Simulation summary

Calculations on Li$_{4}$UO$_{5}$ in I4/m with r2SCAN yield a rms displacement at 298 K (Li, c) of 0.144 Å, a rms displacement at 298 K (Li, perpendicular to c) of 0.120 Å, a rms displacement at 298 K (U, c) of 0.054 Å, a rms displacement at 298 K (U, perpendicular to c) of 0.061 Å, a rms displacement at 298 K (O, c) of 0.099 Å and a rms displacement at 298 K (O, perpendicular to c) of 0.088 Å.
With r2SCAN, we obtain for MgTiRh$_{4}$Zn$_{2}$ in P4/mmm a rms displacement at 298 K (Zn, c) of 0.073 Å and a rms displacement at 298 K (Zn, perpendicular to c) of 0.072 Å.
Calculations on Ba$_{2}$Cu$_{2}$Te$_{2}$S in C2/m with r2SCAN+rVV10 yield a rms displacement at 298 K (Ba, a) of 0.113 Å, a rms displacement at 298 K (Ba, b) of 0.105 Å, a rms displacement at 298 K (Ba, c) of 0.106 Å, a rms displacement at 298 K (Cu, a) of 0.157 Å, a rms displacement at 298 K (Cu, b) of 0.175 Å and a rms displacement at 298 K (Cu, c) of 0.164 Å.
Calculations on Ba$_{2}$YScS$_{5}$ in Cmc2$_{1}$ with r2SCAN+rVV10 yield a rms displacement at 298 K (Sc, a) of 0.085 Å, a rms displacement at 298 K (Sc, b) of 0.102 Å, a rms displacement at 298 K (Sc, c) of 0.105 Å, a rms displacement at 298 K (S, a) of 0.096 Å, a rms displacement at 298 K (S, b) of 0.090 Å and a rms displacement at 298 K (S, c) of 0.103 Å.
Calculations on ordered Sc$_{2}$Se$_{0.5}$S$_{2.5}$ in C2/m with r2SCAN yield a rms displacement at 298 K (S, a) of 0.098 Å, a rms displacement at 298 K (S, b) of 0.088 Å and a rms displacement at 298 K (S, c) of 0.096 Å.
With r2SCAN+rVV10, we obtain for K$_{2}$LiInBi$_{2}$ in Ibam a rms displacement at 298 K (In, a) of 0.129 Å, a rms displacement at 298 K (In, b) of 0.136 Å, a rms displacement at 298 K (In, c) of 0.122 Å, a rms displacement at 298 K (Bi, a) of 0.124 Å, a rms displacement at 298 K (Bi, b) of 0.141 Å and a rms displacement at 298 K (Bi, c) of 0.127 Å.
Calculations on Sr6InCr(BO3)6 in R-3 with r2SCAN+U yield a rms displacement at 298 K (B, c) of 0.071 Å, a rms displacement at 298 K (B, perpendicular to c) of 0.076 Å, a rms displacement at 298 K (O, c) of 0.081 Å and a rms displacement at 298 K (O, perpendicular to c) of 0.090 Å.
Calculations on ZnScCrO$_{4}$ in Imma with r2SCAN+U yield a rms displacement at 298 K (Cr, a) of 0.057 Å, a rms displacement at 298 K (Cr, b) of 0.059 Å, a rms displacement at 298 K (Cr, c) of 0.056 Å, a rms displacement at 298 K (O, a) of 0.067 Å, a rms displacement at 298 K (O, b) of 0.069 Å and a rms displacement at 298 K (O, c) of 0.068 Å.
With r2SCAN, we obtain for K$_{2}$PbCu(NO$_{2}$)$_{6}$ in Fmmm a rms displacement at 298 K (Cu, a) of 0.100 Å, a rms displacement at 298 K (Cu, b) of 0.109 Å, a rms displacement at 298 K (Cu, c) of 0.135 Å, a rms displacement at 298 K (N, a) of 0.140 Å, a rms displacement at 298 K (N, b) of 0.130 Å and a rms displacement at 298 K (N, c) of 0.137 Å.
With r2SCAN, we obtain for Ba$_{3}$Sc$_{2}$F$_{12}$ in P4/mbm a rms displacement at 298 K (Ba, c) of 0.091 Å, a rms displacement at 298 K (Ba, perpendicular to c) of 0.094 Å, a rms displacement at 298 K (Sc, c) of 0.078 Å, a rms displacement at 298 K (Sc, perpendicular to c) of 0.086 Å, a rms displacement at 298 K (F, c) of 0.103 Å and a rms displacement at 298 K (F, perpendicular to c) of 0.116 Å.
Calculations on Ba$_{4}$Mn$_{3}$O$_{10}$ in Cmce with r2SCAN+U yield a rms displacement at 298 K (O, a) of 0.085 Å, a rms displacement at 298 K (O, b) of 0.085 Å and a rms displacement at 298 K (O, c) of 0.091 Å.
With r2SCAN, we obtain for SrEr$_{2}$O$_{4}$ in Pnma a rms displacement at 298 K (O, a) of 0.083 Å, a rms displacement at 298 K (O, b) of 0.072 Å and a rms displacement at 298 K (O, c) of 0.078 Å.
With r2SCAN+rVV10, we obtain for CaMg2BiAs in P3m1 a rms displacement at 298 K (As, c) of 0.095 Å and a rms displacement at 298 K (As, perpendicular to c) of 0.093 Å.
Calculations on ordered Ag$_{2}$Te$_{0.5}$S$_{2.5}$ in I4/m with r2SCAN yield a rms displacement at 298 K (Ag, c) of 0.118 Å, a rms displacement at 298 K (Ag, perpendicular to c) of 0.123 Å, a rms displacement at 298 K (Te, c) of 0.079 Å, a rms displacement at 298 K (Te, perpendicular to c) of 0.104 Å, a rms displacement at 298 K (S, c) of 0.137 Å and a rms displacement at 298 K (S, perpendicular to c) of 0.134 Å.